Simulation summary

When rutile chromium(IV) oxide in P4_2/mnm is calculated with r2SCAN+U, the phonon mean free path at 50% cumulative lattice thermal conductivity at 300 K (BTE, r2SCAN+U) is 50.7 nm and the four-phonon contribution to the total scattering rate of heat-carrying phonons at 300 K (BTE, r2SCAN+U) is 2.6 %. When manganese(IV) oxide in P-31m is calculated with r2SCAN+U, the phonon mean free path at 50% cumulative lattice thermal conductivity at 300 K (BTE, r2SCAN+U) is 85.5 nm and the four-phonon contribution to the total scattering rate of heat-carrying phonons at 300 K (BTE, r2SCAN+U) is 1.8 %. We ran r2SCAN+U on WO2F in C2/c and found that its phonon mean free path at 50% cumulative lattice thermal conductivity at 300 K (BTE, r2SCAN+U) is 11.4 nm and its four-phonon contribution to the total scattering rate of heat-carrying phonons at 300 K (BTE, r2SCAN+U) is 13.5 %. We ran r2SCAN+U on Mg14FeVO16 in Pmmm and found that its phonon mean free path at 50% cumulative lattice thermal conductivity at 300 K (BTE, r2SCAN+U) is 177.3 nm and its four-phonon contribution to the total scattering rate of heat-carrying phonons at 300 K (BTE, r2SCAN+U) is 3.8 %.